DFT results

When hafnium titanium cobalt antimonide (HfTiCo2Sb2) (space group Pm) is calculated with r2SCAN, the volume is 18 Å³/atom.
We ran r2SCAN+D3(BJ) on CoV$_{2}$S$_{6}$ (space group No. 12) and found that its volume is 17 Å³/atom.
When BaCu$_{2}$GeSe$_{4}$ (space group No. 23) (biaxially strained by +0.75% in the (001) plane) is calculated with PET-MAD-S 1.6+D3(BJ) (machine-learned potential), the volume is 25 Å³/atom.
We ran r2SCAN+SOC on ScZrV$_{2}$Sb$_{2}$ (space group No. 107) and found that its volume is 19 Å³/atom.
When YGaI$_{2}$Cl$_{2}$ (space group No. 2) (biaxially strained by +1% in the (001) plane) is calculated with r2SCAN+rVV10, the volume is 35 Å³/atom.
When Ca$_{4}$OCl$_{6}$ (space group No. 186) is calculated with r2SCAN, the volume is 22 Å³/atom.
We ran r2SCAN on Mg$_{5}$ZnO$_{6}$ (space group No. 187) (at a pressure of 2 GPa) and found that its volume is 11 Å³/atom.
When a random substitutional alloy of B$_{0.067}$Ga$_{0.933}$P (space group No. 186) is calculated with r2SCAN, the volume is 20 Å³/atom.
When Hf$_{2}$AuNiCu$_{2}$In$_{2}$ (space group No. 115) is calculated with HSE06, the volume is 17 Å³/atom.
We ran PBEsol+U on Ba$_{2}$CrSbO$_{6}$ (space group No. 225) (biaxially strained by +1.5% in the (111) plane) and found that its volume is 13 Å³/atom.
When Ta$_{3}$Pt$_{4}$ (space group No. 139) is calculated with r2SCAN, the volume is 16 Å³/atom.
When GeSc2Te4 (space group R-3m) is calculated with r2SCAN+rVV10, the volume is 29 Å³/atom.
When cubic ZnO$_{2}$ is calculated with HSE06, the volume is 10 Å³/atom.
When SrAg$_{3}$Si$_{2}$ (space group No. 191) is calculated with optB88-vdW, the volume is 21 Å³/atom.
We ran MACE-MPA-0 (machine-learned potential) on Fe$_{2}$PtNi$_{9}$ (space group No. 65) (-1.5% strain applied along the [001] axis) and found that its volume is 11 Å³/atom.
When Sc$_{6}$ZnS$_{2}$ (space group No. 189) (P$\bar{6}$2m chemical order, 67% hetero-pairs) is calculated with PBEsol, the volume is 18 Å³/atom.